CaMo2O4 (I41/amd)
functional: PBEsol
max. atomic spin moment m$_{s}$: 1.113 μ_B